Simulation summary

ZnCd<sub>3</sub>As<sub>4</sub>O<sub>14</sub> (space group P1, no. 1) by MACE-MPA-0 (machine-learned potential) => cell volume V 306.5 Å³, number of atoms in the cell 22, volume per atom 13.93 Å³
ZrTiS<sub>2</sub>Se<sub>2</sub> (space group Pm, no. 6) by PBE+D3(BJ) => cell volume V 126.6 Å³, number of atoms in the cell 6
Cs<sub>2</sub>InAuBr<sub>6</sub> (space group Fm-3m, no. 225) by DFT-r2SCAN => conventional cell volume 1351 Å³, number of atoms in the cell 40, volume per atom 33.78 Å³
full-Heusler Co<sub>2</sub>MnGa by DFT-PBE => unit cell volume (16 atoms) 186.4 Å³
C (space group R-3m, no. 166) by rVV10 => unit cell volume (hexagonal axes, 12 atoms) 108.6 Å³
half-Heusler LiZnP by DFT-PBE => volume of the unit cell (Z = 4) 190.5 Å³, volume per atom 15.88 Å³
InCdCrBr6 (space group P312) by DFT-PBEsol => volume of the unit cell (9 atoms) 277.0 Å³
Ni<sub>4</sub>AgIn (space group Cmmm, no. 65) by DFT-r2SCAN => cell volume V (12 atoms) 156.0 Å³, volume per atom 13.00 Å³